Computed values

r²SCAN+rVV10 gives neutral V$_{\mathrm{Tm}}$ in Nd$_{4}$PmTm$_{3}$Se$_{8}$ (No. 166) (Tm-rich) a formation enthalpy of 1.09 eV.

GGA-PBEsol gives a neutral La-on-Ba antisite (8-fold site) in Ba3LaAu4 (P4/mmm) (32-atom cell, from the pure elements) a formation enthalpy of -0.10 eV.

r²SCAN+SOC predicts that a neutral Sb-on-Te antisite (site 1 of 2) in La8SnSb3Te4 (R-3m) (32-atom cell, from the pure elements) (remark: doubtful: it includes the strain energy of another functional's geometry) has a formation enthalpy of 0.66 eV.

PET-OMat-S (machine-learned potential) gives neutral V$_{\mathrm{Mg}}$ (site 2 of 2) in Sr$_{2}$Mg$_{2}$Sb$_{3}$ (No. 2) (28-atom cell, from the pure elements) a formation enthalpy of 1.91 eV.